monoclinic Al<sub>4</sub>P<sub>6</sub>S<sub>18</sub> in C2, monoclinic, mobile electrons / r²SCAN+SOC / Seebeck coefficient (1e+18 cm⁻³ doping, 900 K): -697 μV/K / Seebeck coefficient (1e+19 cm⁻³ doping, 900 K): -498 μV/K / Seebeck coefficient (1e+20 cm⁻³ doping, 900 K): -302 μV/K / Seebeck coefficient (1e+21 cm⁻³ doping, 900 K): -120 μV/K
tetragonal La<sub>2</sub>Sr<sub>3</sub>O<sub>5</sub>Te in P4/mmm, tetragonal / evGW0@PBEsol / strong-absorption onset (α = 10 μm⁻¹): 4.127 eV / R at 589 nm: 13.62 % / refractive index at 589 nm: 2.170 / extinction coefficient k at 589 nm: 0.001 / refractive index at 193 nm: 2.385 / extinction coefficient k at 193 nm: 1.480
rhombohedral ordered Cd<sub>0.6</sub>Hg<sub>0.4</sub>S<sub>0.4</sub>Se<sub>0.6</sub> in R3m, rhombohedral / HISS / calculated width of the largest electronic gap close to E<sub>F</sub>: 1.190 eV / calculated energy separation between the highest filled and lowest empty states: 1.190 eV
Ba2Pt6BSb in R-3m, neutral Pt vacancy, 30-atom cell, from the pure elements / rev-vdW-DF2 (remark: doubtful: it includes the strain energy of another functional's geometry) / energy of formation: 0.60 eV
monoclinic GdKGeS<sub>4</sub> in P2<sub>1</sub>, monoclinic / HSE06 / ε<sub>inf</sub>: 4.43 / refractive index: 2.10 / birefringence: 0.274 / electronic zero-frequency reflectivity R(0): 0.127 / electronic contribution to the polarizability: 22.3 Å³ per formula unit
rhombohedral GaLaN in R-3m, rhombohedral / r2SCAN / heat of formation: -1.18 eV per atom
Al(001)/GaAs(001) interface with As termination and S on the As site, 1.56×10¹⁴ per cm² / HSE06 (remark: an idealized interface; the same calculation in r2SCAN failed its lab check on Si and Ge) / electron Schottky barrier height: 0.31 eV / barrier height for hole injection from the contact: 1.04 eV
monoclinic Lu<sub>3</sub>LaS<sub>6</sub> in P2<sub>1</sub>/m, monoclinic / HSE06 / calculated direct band gap: 1.78 eV / calculated energy gap including spin-orbit interaction: 1.77 eV
Na2Ti4O9 in C2/m / r2SCAN / heat of formation: -3.07 eV per atom
Na2ZnSi2O6 in Fdd2 / r2SCAN / net magnetization: 0.00 μB/atom
tetragonal BaPdSiGe2 in I4mm, No. 107 / r2SCAN / density of states within about 0.2 eV of the Fermi energy: 0.378 states/eV per atom
tetragonal CrBiGeO<sub>6</sub> in P4<sub>2</sub>nm, tetragonal, at 300 K / r²SCAN+U / median MFP of heat-carrying phonons: 92 nm / median group velocity of heat-carrying phonons: 3.5 km/s / thermal-conductivity-weighted median phonon lifetime: 22 ps
triclinic TiMn<sub>3</sub>Li<sub>3</sub>O<sub>8</sub> in P-1, triclinic / r²SCAN+U / energy above the convex hull: 66 meV/atom / mass per unit volume: 4.03 g/cm³
hexagonal Ga<sub>2</sub>Pd<sub>4</sub>ScY in P-6m2, hexagonal / r2SCAN / ε″ (interband, 0.5 eV): 86 / ε″ (interband, 0.75 eV): 31 / ε″ (interband, 1 eV): 21 / ε″ (interband, 1.25 eV): 14 / ε″ (interband, 1.5 eV): 11 / ε″ (interband, 2 eV): 8.6
orthorhombic MnCa<sub>2</sub>As<sub>2</sub> in Ibam, orthorhombic / r2SCAN / average QTAIM atomic volume of Ca: 14.9 Å3 / average QTAIM atomic volume of Mn: 14.0 Å3 / average QTAIM atomic volume of As: 38.2 Å3
CuInTe2 in Pmn21, -1.5% biaxial strain in the (001) plane / r²SCAN+D4 / calculated band gap: 0.00 eV; vs experiment: unstrained CuInTe2 (chalcopyrite, I-42d): band gap 0.95 eV (298 K)